{"formula": "tetragonal Cu₂S", "case": "Li_Cu, defect formation energy minimized over growth conditions", "xc": "r2SCAN with HSE06 band edges", "formation energy (EF = Eg/2) [eV]": 0.33}
{"formula": "tetragonal BeZnSn₂As₄", "sg": "No. 82", "case": "Sb_Sn, 2d position, fractional coordinates 0, 0.5, 0.75, optimal growth conditions for forming this defect", "xc": "r2SCAN with HSE06 band edges", "formation energy (EF = Eg/2) [eV]": 0.73}
{"formula": "tetragonal Rb₂Cu₂TiS₄", "sg": "No. 132", "case": "Ti_Cu, defect formation energy minimized over growth conditions", "xc": "r2SCAN with HSE06 band edges", "formation energy (EF = Eg/2) [eV]": 1.19}
{"formula": "tetragonal Y₂O₂Te", "sg": "No. 139", "case": "Oᵢ, defect formation energy minimized over growth conditions", "xc": "r2SCAN with HSE06 band edges", "remark": "further charges may be stable", "formation energy (EF = Eg/2) [eV]": 1.32}
{"formula": "KCaF3", "sg": "Pnma", "case": "S on F's site, site 8d at 0.21 0.54 0.71, in the growth that favours it most", "xc": "r2SCAN with HSE06 band edges", "remark": "further charges may be stable", "formation energy (EF = Eg/2) [eV]": 2.59}
{"formula": "K2GeF6", "sg": "P-3m1", "case": "S on F's site, in the growth that favours it most", "xc": "r2SCAN with HSE06 band edges", "remark": "further charges may be stable", "formation energy (EF = Eg/2) [eV]": 2.47}
{"formula": "rhombohedral KLaTe₂", "sg": "No. 166", "case": "Hᵢ, defect formation energy minimized over growth conditions", "xc": "r2SCAN+rVV10 with HSE06 band edges", "formation energy (EF = Eg/2) [eV]": 1.72}
{"formula": "LuBiO3", "sg": "C2/c", "case": "Bi on Lu's site, site 4c at 0.25 0.25 0, in the growth that favours it most", "xc": "r2SCAN with HSE06 band edges", "remark": "further charges may be stable", "formation energy (EF = Eg/2) [eV]": 0.54}
{"formula": "HgRh2Se4", "sg": "Fd-3m", "case": "Br on Se's site, in the growth that favours it most", "xc": "r2SCAN with HSE06 band edges", "remark": "further charges may be stable", "formation energy (EF = Eg/2) [eV]": 0.63}
{"formula": "SnGeTe2", "sg": "R3m", "case": "Ho on Sn's site, in the growth that favours it most", "xc": "r2SCAN+rVV10 with HSE06 band edges", "remark": "further charges may be stable", "formation energy (EF = Eg/2) [eV]": 1.10}
{"formula": "monoclinic Cu₂TiSe₃", "sg": "No. 12", "case": "Al_Ti, defect formation energy minimized over growth conditions", "xc": "r2SCAN with HSE06 band edges", "formation energy (EF = Eg/2) [eV]": 0.95}
{"formula": "orthorhombic In₂Se₃", "sg": "No. 44", "case": "Zr_In, defect formation energy minimized over growth conditions", "xc": "r2SCAN+rVV10 with HSE06 band edges", "formation energy (EF = Eg/2) [eV]": 1.54}
{"formula": "hexagonal Rb₂S₂", "sg": "No. 189", "case": "Cl_S, 4h (1/3, 2/3, z) site with z = 0.18, growth conditions minimizing the defect formation energy", "xc": "r2SCAN+rVV10 with HSE06 band edges", "remark": "further charges may be stable", "formation energy (EF = Eg/2) [eV]": 0.69}
{"formula": "orthorhombic K₃ErSi₃O₈(OH)₂", "sg": "No. 62", "case": "Siᵢ, defect formation energy minimized over growth conditions", "xc": "r2SCAN with HSE06 band edges", "remark": "further charges may be stable", "formation energy (EF = Eg/2) [eV]": 7.46}
{"formula": "tetragonal CsNaTe", "sg": "No. 129", "case": "Teᵢ, defect formation energy minimized over growth conditions", "xc": "r2SCAN+rVV10 with HSE06 band edges", "remark": "further charges may be stable", "formation energy (EF = Eg/2) [eV]": 1.14}
{"formula": "monoclinic BeSiAsP", "sg": "No. 9", "case": "Va_Si, defect formation energy minimized over growth conditions", "xc": "r2SCAN with HSE06 band edges", "remark": "further charges may be stable", "formation energy (EF = Eg/2) [eV]": 2.61}
{"formula": "cubic ordered Hg₀.₂₅Cd₀.₇₅S", "sg": "No. 215", "case": "Cd_Hg, defect formation energy minimized over growth conditions", "xc": "r2SCAN+rVV10 with HSE06 band edges", "formation energy (EF = Eg/2) [eV]": -0.09}
{"formula": "tetragonal ZnCN₂", "sg": "No. 122", "case": "Al_Zn, assuming phase equilibrium with the bulk decomposition products", "xc": "r2SCAN with HSE06 band edges", "remark": "further charges may be stable", "formation energy (EF = Eg/2) [eV]": 1.17}
{"formula": "monoclinic C₇H₆Cl₂N₄", "sg": "No. 14", "case": "Va_N, position 4e, fractional coordinates 0.23, 0.74, 0.64, with the crystal's decomposition phases as atomic reservoirs", "xc": "r2SCAN+rVV10 with HSE06 band edges", "formation energy (EF = Eg/2) [eV]": 0.60}
{"formula": "Bi3InMo2O12", "sg": "C2/c", "case": "Bi on In's site, in the growth that favours it most", "xc": "r2SCAN with HSE06 band edges", "remark": "further charges may be stable", "formation energy (EF = Eg/2) [eV]": 0.36}
{"formula": "wurtzite CdS", "sg": "P63mc", "case": "Dy on Cd's site, in the growth that favours it most", "xc": "r2SCAN+rVV10 with HSE06 band edges", "remark": "further charges may be stable", "formation energy (EF = Eg/2) [eV]": 0.30}
{"formula": "chalcopyrite CdSnAs₂", "case": "Va_Cd, defect formation energy minimized over growth conditions", "xc": "r2SCAN+rVV10 with HSE06 band edges", "formation energy (EF = Eg/2) [eV]": 1.80}
{"formula": "antiperovskite Sr₃BiN", "case": "O_Bi, defect formation energy minimized over growth conditions", "xc": "r2SCAN+rVV10 with HSE06 band edges", "formation energy (EF = Eg/2) [eV]": 2.54}
{"formula": "Na2PdO2", "sg": "Immm", "case": "Na vacancy, in the growth that favours it most", "xc": "r2SCAN with HSE06 band edges", "remark": "further charges may be stable", "formation energy (EF = Eg/2) [eV]": 0.40}